CeOS in P4/nmm by r²SCAN => energy above the hull (EAH) 0.0 meV atom⁻¹, cohesive energy (E_coh) 6.19 eV per atom, calculated density 6.23 g/cm³
C14H12N2O4 in P-1, #2 by r2SCAN+rVV10 => energy above the hull (EAH) 181 meV atom⁻¹, cohesive energy (E_coh) 5.20 eV per atom, calculated density 1.55 g/cm³
CaMnBr4 in C2/m by r2SCAN+U+rVV10 => energy above the hull (EAH) 15 meV atom⁻¹, calculated density 3.89 g/cm³
AgCdO2 in C2/m, #12 by r²SCAN => energy above the hull (EAH) 6 meV atom⁻¹, cohesive energy (E_coh) 3.11 eV per atom, calculated density 8.05 g/cm³
C16H19N2Sb in P-1, #2 by r2SCAN+rVV10 => energy above the hull (EAH) 140 meV atom⁻¹, cohesive energy (E_coh) 4.79 eV per atom, calculated density 1.73 g/cm³, ΔHf (incl. SOC) -0.046 eV per atom
Na3BaSr2BiAs2 in Amm2 by r2SCAN+rVV10 => energy above the hull (EAH) 24 meV atom⁻¹, cohesive energy (E_coh) 3.04 eV per atom, calculated density 4.62 g/cm³, ΔHf (incl. SOC) -1.010 eV per atom
CsFH3O3P in P2_1/c, #14 by r2SCAN+rVV10 => energy above the hull (EAH) 8 meV atom⁻¹, cohesive energy (E_coh) 4.11 eV per atom, calculated density 3.24 g/cm³
C6H2Br2N2O in P2_12_12_1, #19 by r2SCAN+rVV10 => energy above the hull (EAH) 489 meV atom⁻¹, cohesive energy (E_coh) 4.92 eV per atom, calculated density 2.59 g/cm³
Al4Ca3O10Zn in Pca2_1, #29 by r²SCAN => energy above the hull (EAH) 9 meV atom⁻¹, cohesive energy (E_coh) 5.93 eV per atom, calculated density 3.28 g/cm³
AcNpO6Y in P-31c, #163 by r2SCAN+U => energy above the hull (EAH) 9 meV atom⁻¹, calculated density 7.20 g/cm³
PmBiPa2O8 in Pmmm by r²SCAN (remark: 4f levels left out) => energy above the hull (EAH) 20 meV atom⁻¹, calculated density 9.63 g/cm³
Br8NbRbTl2 in P2/m, #10 by r2SCAN+rVV10 => energy above the hull (EAH) 68 meV atom⁻¹, cohesive energy (E_coh) 3.13 eV per atom, calculated density 4.89 g/cm³, ΔHf (incl. SOC) -1.086 eV per atom
Ba4LiNp3O12 in R-3, #148 by r2SCAN+U => energy above the hull (EAH) 6 meV atom⁻¹, calculated density 7.40 g/cm³
AsLuP4 in P2_1/m, #11 by r²SCAN => energy above the hull (EAH) 27 meV atom⁻¹, cohesive energy (E_coh) 4.03 eV per atom, calculated density 5.09 g/cm³
O12Rb2SnTe3 in R-3m, #166 by r²SCAN => energy above the hull (EAH) 0.0 meV atom⁻¹, cohesive energy (E_coh) 3.98 eV per atom, calculated density 5.40 g/cm³, ΔHf (incl. SOC) -1.431 eV per atom
CaFe2O5Sr in Pna2_1, #33 by r2SCAN+U => energy above the hull (EAH) 0.0 meV atom⁻¹, calculated density 4.53 g/cm³
CePS4 in I41/acd by r²SCAN => energy above the hull (EAH) 0.0 meV atom⁻¹, cohesive energy (E_coh) 4.47 eV per atom, calculated density 3.35 g/cm³
CrLi3Mn3O8 in C2/m, #12 by r2SCAN+U => energy above the hull (EAH) 81 meV atom⁻¹, calculated density 4.25 g/cm³
Y5O4F7 in C2 by r²SCAN => energy above the hull (EAH) 14 meV atom⁻¹, cohesive energy (E_coh) 6.65 eV per atom, calculated density 5.14 g/cm³
CsGaO4Sr2 in Cmcm, #63 by r²SCAN => energy above the hull (EAH) 43 meV atom⁻¹, cohesive energy (E_coh) 4.75 eV per atom, calculated density 5.13 g/cm³
AsBr6LiNa2 in R3, #146 by r2SCAN+rVV10 => energy above the hull (EAH) 37 meV atom⁻¹, cohesive energy (E_coh) 2.81 eV per atom, calculated density 3.60 g/cm³
Ba2P2Zn in Ibam, #72 by r2SCAN+rVV10 => energy above the hull (EAH) 0.0 meV atom⁻¹, cohesive energy (E_coh) 3.76 eV per atom, calculated density 4.73 g/cm³
ErO7P2Rb in P2_1/c, #14 by r²SCAN (remark: 4f levels left out) => energy above the hull (EAH) 0.0 meV atom⁻¹, calculated density 4.05 g/cm³
CuIrMg2O6 in P2_1/c, #14 by r2SCAN+U => energy above the hull (EAH) 47 meV atom⁻¹, calculated density 6.41 g/cm³, ΔHf (incl. SOC) -1.690 eV per atom
K2NpO8P2 in P-3, #147 by r2SCAN+U => energy above the hull (EAH) 0.0 meV atom⁻¹, calculated density 3.82 g/cm³
As3InSr3 in Pnma, #62 by r2SCAN+rVV10 => energy above the hull (EAH) 0.0 meV atom⁻¹, cohesive energy (E_coh) 3.74 eV per atom, calculated density 4.89 g/cm³
NaTbP2S6 in P-1 by r²SCAN (remark: 4f levels left out) => energy above the hull (EAH) 0.0 meV atom⁻¹, calculated density 3.18 g/cm³
BaF7V in P2_1/m, #11 by r²SCAN => energy above the hull (EAH) 46 meV atom⁻¹, cohesive energy (E_coh) 4.78 eV per atom, calculated density 4.36 g/cm³
RbPbSb in P63mc by r2SCAN+rVV10 => energy above the hull (EAH) 0.0 meV atom⁻¹, cohesive energy (E_coh) 2.66 eV per atom, calculated density 5.78 g/cm³, ΔHf (incl. SOC) -0.410 eV per atom
Ag2HgI4 in I-4, #82 by r2SCAN+rVV10 => energy above the hull (EAH) 5 meV atom⁻¹, cohesive energy (E_coh) 2.13 eV per atom, calculated density 6.03 g/cm³, ΔHf (incl. SOC) -0.282 eV per atom; vs measured: density 6.02 g/cm³
Fe3(PO4)2·8H2O in C2/m by r2SCAN+U+rVV10 => energy above the hull (EAH) 0.0 meV atom⁻¹, calculated density 2.79 g/cm³; vs measured: density 2.68 g/cm³
Cl6RbSb in C2/c, #15 by r2SCAN+rVV10 => energy above the hull (EAH) 0.0 meV atom⁻¹, cohesive energy (E_coh) 2.80 eV per atom, calculated density 3.19 g/cm³, ΔHf (incl. SOC) -1.361 eV per atom